Calculated properties

Ba2In2Sn5 (P4/mmm)
functional: DFT (r2SCAN)
E above hull: 114 meV per atom
cohesion energy: 3.17 eV per atom
total density of states (TDOS) at E_F: 0.50 per eV per atom
unrenormalized Sommerfeld coefficient γ_0: 10.62 mJ/(mol K²)
theoretical density: 6.51 g/cm³
formation energy with SOC: -0.378 eV per atom

SrPtGaAl2 (I4mm)
functional: DFT (r2SCAN)
E above hull: 36 meV per atom
cohesion energy: 4.31 eV per atom
total density of states (TDOS) at E_F: 0.36 per eV per atom
unrenormalized Sommerfeld coefficient γ_0: 4.25 mJ/(mol K²)
theoretical density: 6.64 g/cm³
formation energy with SOC: -0.800 eV per atom

Ca3Y3ScS8 (R-3m)
functional: DFT (r2SCAN)
E above hull: 16 meV per atom
cohesion energy: 5.46 eV per atom
total density of states (TDOS) at E_F: 0.26 per eV per atom
unrenormalized Sommerfeld coefficient γ_0: 9.2 mJ/(mol K²)
theoretical density: 3.32 g/cm³

Pt2CoGa (P4/mmm)
functional: DFT (r2SCAN)
E above hull: 28 meV per atom
cohesion energy: 5.15 eV per atom
total density of states (TDOS) at E_F: 0.27 per eV per atom
unrenormalized Sommerfeld coefficient γ_0: 2.56 mJ/(mol K²)
theoretical density: 15.35 g/cm³
formation energy with SOC: -0.394 eV per atom

Y3P2S (Immm)
functional: DFT (r2SCAN)
E above hull: 0.0 meV per atom
cohesion energy: 5.76 eV per atom
total density of states (TDOS) at E_F: 0.24 per eV per atom
unrenormalized Sommerfeld coefficient γ_0: 3.36 mJ/(mol K²)
theoretical density: 4.47 g/cm³

SrAu2Zn (R-3m)
functional: DFT (r2SCAN)
E above hull: 35 meV per atom
cohesion energy: 3.14 eV per atom
total density of states (TDOS) at E_F: 0.36 per eV per atom
unrenormalized Sommerfeld coefficient γ_0: 3.40 mJ/(mol K²)
theoretical density: 9.70 g/cm³
formation energy with SOC: -0.615 eV per atom

ZrNi9Zn2 (R-3m)
functional: DFT (r2SCAN)
E above hull: 95 meV per atom
cohesion energy: 4.36 eV per atom
total density of states (TDOS) at E_F: 0.78 per eV per atom
unrenormalized Sommerfeld coefficient γ_0: 22.2 mJ/(mol K²)
theoretical density: 8.56 g/cm³

Ca2Ni6P5 (I4/mmm)
functional: DFT (r2SCAN)
E above hull: 16 meV per atom
cohesion energy: 4.59 eV per atom
total density of states (TDOS) at E_F: 0.53 per eV per atom
unrenormalized Sommerfeld coefficient γ_0: 16.1 mJ/(mol K²)
theoretical density: 5.56 g/cm³

Mo2N3 (Cm)
functional: DFT (r2SCAN)
E above hull: 24 meV per atom
cohesion energy: 5.63 eV per atom
total density of states (TDOS) at E_F: 0.04 per eV per atom
unrenormalized Sommerfeld coefficient γ_0: 0.40 mJ/(mol K²)
theoretical density: 7.19 g/cm³

La2AgAu3Zn4 (P-4m2)
functional: DFT (r2SCAN)
E above hull: 17 meV per atom
cohesion energy: 3.23 eV per atom
total density of states (TDOS) at E_F: 0.68 per eV per atom
unrenormalized Sommerfeld coefficient γ_0: 15.9 mJ/(mol K²)
theoretical density: 9.93 g/cm³
formation energy with SOC: -0.557 eV per atom

Rb2ZnPd3F12 (C2/m)
functional: DFT (r2SCAN)
E above hull: 51 meV per atom
cohesion energy: 3.46 eV per atom
total density of states (TDOS) at E_F: 0.06 per eV per atom
unrenormalized Sommerfeld coefficient γ_0: 2.3 mJ/(mol K²)
theoretical density: 4.34 g/cm³

CaYMg2Au4 (P4/mmm)
functional: DFT (r2SCAN)
E above hull: 34 meV per atom
cohesion energy: 3.66 eV per atom
total density of states (TDOS) at E_F: 0.52 per eV per atom
unrenormalized Sommerfeld coefficient γ_0: 9.84 mJ/(mol K²)
theoretical density: 9.71 g/cm³
formation energy with SOC: -0.755 eV per atom